First-principles data

1. AlCuPt4 in P2_1/m: r2SCAN meta-GGA unit cell volume (Z = 4) 343.9 Å³, volume per atom 14.33 Å³
2. NaZnF3 in R3c: PET-MAD-S 1.6 (machine-learned potential) unit cell volume (hexagonal axes, 30 atoms) 357.8 Å³, volume per atom 11.93 Å³
3. Zn5O2F6 in P4_332: HSE06 hybrid DFT unit cell volume (52 atoms) 658.8 Å³
4. tin tetrachloride in P2/c: PET-OMat-S+D3(BJ) (machine-learned potential) cell volume V (Z = 2) 273.3 Å³
5. Sr4Zn3F14 in P-62m: SevenNet-0+D3(BJ) (machine-learned potential) unit cell volume 290.3 Å³, number of formula units Z 1
6. Hf2ScMgN in P4/mmm: PET-MAD-S 1.6 (machine-learned potential) unit cell volume 88.71 Å³, number of atoms in the cell 5
7. ScBi3O6 in P21/c: HSE06 hybrid DFT unit-cell volume 291.4 Å³, number of formula units Z 2
8. B19 TiNi in Pmma: DFT (PBEsol) (remark: doubtful: it relaxed to a cell whose proportions differ from the given one's by over 8%) volume of the conventional unit cell (Z = 2) 51.94 Å³
9. InAlO3 in C2/m: DFT (PBE) unit cell volume (20 atoms) 225.5 Å³
10. TiZrBa2O6 in P4/mmm: DFT (PBE) unit-cell volume 141.5 Å³, number of atoms in the cell 10, volume per atom 14.15 Å³
11. Cu3Ag2 in R-3m: r2SCAN+rVV10 unit cell volume (hexagonal axes) 206.4 Å³, number of atoms in the cell 15, volume per atom 13.76 Å³
12. SbInO3 in Pnma: DFT (PBEsol) volume of the unit cell 266.0 Å³, number of atoms in the cell 20, volume per atom 13.30 Å³
13. TiZrNb2S4Se4 in C2/m: r2SCAN+D3(BJ)-ATM unit cell volume (24 atoms) 520.2 Å³
14. Zr2HfN3 in Immm: vdW-DF-C09 volume of the conventional unit cell 141.3 Å³, number of formula units Z 2
15. Pt2Si3C3Sn2 in R3m: rev-vdW-DF2 unit cell volume (hexagonal axes, 30 atoms) 449.7 Å³
16. cubic potassium hexafluoromanganate(IV): DFT (PBEsol) unit-cell volume 539.2 Å³, number of atoms in the cell 36
17. GdCsSe2 in R-3m: HISS cell volume (hexagonal axes, Z = 3) 397.5 Å³
18. YSI in Pmmn: r2SCAN+rVV10 unit cell volume (6 atoms) 204.2 Å³, volume per atom 34.03 Å³
19. LaHBrI in P-3m1: HSE06+D3(BJ) cell volume (8 atoms) 207.7 Å³
20. GeSiO4 in Cc: r2SCAN meta-GGA cell volume 352.1 Å³, number of formula units Z 4
21. Hf5Ge3C in P6_3/mcm: r2SCAN meta-GGA unit cell volume 305.5 Å³, number of atoms in the cell 18
22. In4Cu5 in I4/mmm: PET-MAD-S 1.6 (machine-learned potential) conventional cell volume (Z = 2) 295.4 Å³
23. Ti4V2Ge5 in Ibam: HSE06 hybrid DFT conventional cell volume 654.4 Å³, number of atoms in the cell 44
24. LaMn3Ge2 in P63/mmc: r2SCAN meta-GGA unit-cell volume 230.9 Å³, number of formula units Z 2